Calculated properties

With HSE, we obtain for arsenic at the yttrium position (AsY) in amorphous Y<sub>40</sub>O<sub>60</sub> (at.%) (site-averaged) (remark: this method failed its lab check; a learned potential made the glass) a transition level above valence band (+2/0) of 2.21 eV and a transition level below conduction band (+2/0) of 2.95 eV. Calculations on aluminum at the silicon position (AlSi) in BeCu<sub>2</sub>SiTe<sub>4</sub> (space group I-42m) with HSE yield a transition level above valence band (0/-1) of 0.04 eV and a transition level below conduction band (0/-1) of 0.78 eV. Calculations on the sodium interstitial (Na<sub>i</sub>) in tetragonal BaO<sub>3</sub>Ti (space group P4mm) with HSE (remark: By its imaginary polar vibration the perfect crystal would distort at 0 K, and these numbers are for the undistorted form) yield a transition level above valence band (+1/0) of 3.35 eV and a transition level below conduction band (+1/0) of 0.00 eV. Calculations on F on O's site in Al4SiO8 (space group C2/m) (site 4i at 0.16 0 0.21) with r2SCAN with HSE06 band edges yield a transition level above valence band (+1/-1) of 5.88 eV and a transition level below conduction band (+1/-1) of 0.75 eV. With HSE, we obtain for antimony at the tin position (SbSn) in S<sub>2</sub>Sn (space group Fd-3m) a transition level above valence band (+1/0) of 1.56 eV, a transition level below conduction band (+1/0) of 0.52 eV, a transition level above valence band (0/-1) of 1.63 eV and a transition level below conduction band (0/-1) of 0.45 eV. With r2SCAN with HSE06 band edges, we obtain for a Ho atom occupying a Cu lattice site in chalcopyrite CuBS₂ (remark: further charges may be stable; 4f levels left out) a transition level above valence band (+2/0) of 1.82 eV and a transition level below conduction band (+2/0) of 0.94 eV. With HSE, we obtain for Co on Nd's site in KNdS2 (space group R-3m) (remark: 4f levels left out) a transition level above valence band (+4/+3) of 0.38 eV, a transition level below conduction band (+4/+3) of 2.75 eV, a transition level above valence band (+3/+2) of 0.69 eV, a transition level below conduction band (+3/+2) of 2.44 eV, a transition level above valence band (+2/-1) of 0.75 eV and a transition level below conduction band (+2/-1) of 2.38 eV. Calculations on aluminum at the tin position (AlSn) in K<sub>4</sub>O<sub>4</sub>Sn (space group P-1) with r2SCAN with HSE06 band edges yield a transition level above valence band (0/-1) of 2.65 eV and a transition level below conduction band (0/-1) of 1.36 eV. With r²SCAN, we obtain for a pair made of the hydrogen interstitial and the hydrogen interstitial (H<sub>i</sub>–H<sub>i</sub>) in 2H-Se<sub>2</sub>W (space group P6<sub>3</sub>/mmc) a transition level above valence band (+2/0) of -0.07 eV. Calculations on silicon at the arsenic position (SiAs) in As<sub>14</sub>Ba<sub>3</sub> (space group P2<sub>1</sub>/c) (at (0.34, 0.72, 0.72) on a 4e lattice site) with r2SCAN+rVV10 with HSE06 band edges (remark: further charges may be stable) yield a transition level above valence band (+1/-1) of 0.49 eV and a transition level below conduction band (+1/-1) of 1.27 eV. Calculations on aluminum at the zinc position (AlZn) in NaPZn (space group P4/nmm) with r2SCAN with HSE06 band edges yield a transition level above valence band (+1/0) of 1.75 eV and a transition level below conduction band (+1/0) of 0.02 eV. Calculations on Zr on Hf's site next to Zr on Hf's site in monoclinic HfO2 (space group P21/c) with r²SCAN yield a transition level above valence band (0/-1) of 4.61 eV. Calculations on selenium at the arsenic position (SeAs) in AsNa<sub>3</sub>S<sub>3</sub> (space group P2<sub>1</sub>3) with r2SCAN with HSE06 band edges (remark: further charges may be stable) yield a transition level above valence band (0/-1) of 1.84 eV and a transition level below conduction band (0/-1) of 1.59 eV. With HSE, we obtain for the lithium interstitial (Li<sub>i</sub>) in Rh2O3(II)-type Ga<sub>2</sub>O<sub>3</sub> a transition level above valence band (+1/0) of 4.28 eV and a transition level below conduction band (+1/0) of 0.01 eV. Calculations on oxygen at the arsenic position (OAs) in orthorhombic As<sub>2</sub>Si (Wyckoff position 4g (0.17, 0.29, 0)) with HSE yield a transition level above valence band (+1/0) of 0.43 eV, a transition level below conduction band (+1/0) of 1.07 eV, a transition level above valence band (0/-1) of 0.99 eV and a transition level below conduction band (0/-1) of 0.51 eV. With r2SCAN+rVV10 with HSE06 band edges, we obtain for a tin vacancy defect (VSn) in S<sub>3</sub>SnZr (space group Pnma) (remark: further charges may be stable) a transition level above valence band (+2/0) of 0.20 eV, a transition level below conduction band (+2/0) of 1.33 eV, a transition level above valence band (0/-2) of 0.48 eV and a transition level below conduction band (0/-2) of 1.05 eV. With HSE, we obtain for the manganese interstitial (Mn<sub>i</sub>) in GaN (remark: further charges may be stable) a transition level above valence band (+2/+1) of 2.84 eV and a transition level below conduction band (+2/+1) of 0.36 eV. With r²SCAN, we obtain for a pair made of hafnium at the aluminum position and lanthanum at the aluminum position (HfAl–LaAl) in sapphire (Al<sub>2</sub>O<sub>3</sub>) (remark: some electrons of Hf_Al–La_Al(-2) may be the host's own; the host may rearrange around Hf_Al–La_Al(-2)) a transition level above valence band (-1/-2) of 7.13 eV. With r2SCAN with HSE06 band edges, we obtain for manganese at the aluminum position (MnAl) in Al<sub>2</sub>Ca<sub>3</sub>N<sub>4</sub> (space group C2/c) a transition level above valence band (0/-1) of 2.14 eV and a transition level below conduction band (0/-1) of 1.61 eV. With HSE, we obtain for a tellurium-on-aluminum antisite (TeAl) in Al<sub>2</sub>Se<sub>2</sub>Te (space group I4<sub>1</sub>md) a transition level above valence band (-1/-3) of 2.03 eV and a transition level below conduction band (-1/-3) of 1.26 eV. With r2SCAN+rVV10 with HSE06 band edges, we obtain for an antimony vacancy defect (VSb) in stibnite S<sub>3</sub>Sb<sub>2</sub> (Wyckoff position 4c at (0.03, 0.25, 0.17)) (remark: further charges may be stable) a transition level above valence band (+3/+1) of 0.15 eV, a transition level below conduction band (+3/+1) of 1.67 eV, a transition level above valence band (+1/-3) of 0.74 eV and a transition level below conduction band (+1/-3) of 1.09 eV. With r²SCAN, we obtain for a pair made of carbon at the oxygen position and the hydrogen interstitial (C<sub>O</sub>–H<sub>i</sub>) in bixbyite In<sub>2</sub>O<sub>3</sub> (space group Ia-3) (remark: the host may rearrange around C_O–H_i(+3)) a transition level above valence band (+3/+1) of 1.39 eV. With HSE, we obtain for europium at the strontium position (EuSr) in amorphous Sr<sub>20</sub>Ti<sub>20</sub>O<sub>60</sub> (at.%) (site-averaged) (remark: this method failed its lab check; a learned potential made the glass) a transition level above valence band (+1/0) of 2.80 eV and a transition level below conduction band (+1/0) of 2.00 eV. Calculations on a molybdenum self-interstitial (Mo<sub>i</sub>) in In<sub>2</sub>MoO<sub>6</sub> (space group P4<sub>2</sub>/mnm) with r2SCAN with HSE06 band edges (remark: further charges may be stable) yield a transition level above valence band (+6/+5) of 1.59 eV and a transition level below conduction band (+6/+5) of 0.72 eV.